## triclinic N7Ti9(1-20) surface (space group P-1)
DFT-r2SCAN results
work function φ: 3.02 eV

## Cr8Rh (space group I4/mmm), (101) surface, 8.1 Å film
r²SCAN+rVV10 results
work function φ: 4.12 eV

## Sr2HfBiO6 (space group P21/c), (010) surface, 8.9 Å film
DFT-PBEsol results
remark: doubtful: a missing or small moment may come from starting with too little spin, or none
work function φ: 5.41 eV

## monoclinic C5NbTi5(001) surface (space group C2/m), terminated by a half-occupied layer of Ti, with TiC beneath
DFT-r2SCAN results
work function φ: 3.11 eV

## BaSc2Bi2S (space group P4/mmm), (101) surface, ending in Bi over BaSc
r²SCAN+rVV10 results
work function φ: 3.65 eV

## trigonal Al2Ge2Y(10-10) surface (space group P-3m1), terminated by a half-occupied layer of Y, with AlGe beneath
DFT-r2SCAN results
work function φ: 3.36 eV

## CaCuP2, (100) film, about 10 Å thick (on the ordered crystal's own axes), with Y for the outermost Ca
HSEsol results
work function φ: 4.41 eV

## orthorhombic Ga4Sr3(100) surface (space group Immm), 10.7 Å film
DFT-r2SCAN results
work function φ: 3.01 eV

## monoclinic Ge3SiTiW(100) surface (space group C2), 4.2 Å film
r²SCAN+SOC results
work function φ: 4.69 eV

## ScZr4N4 (space group C2/m), (001) surface
DFT-r2SCAN results
work function φ: 3.26 eV

## tetragonal Al2MnNi(103) surface (space group P4/mmm)
DFT-r2SCAN results
work function φ: 4.41 eV

## tetragonal Ge4In6Y11(110) surface (space group I4/mmm), Y4In6Ge2-terminated, with Y4In beneath
DFT-r2SCAN results
work function φ: 3.87 eV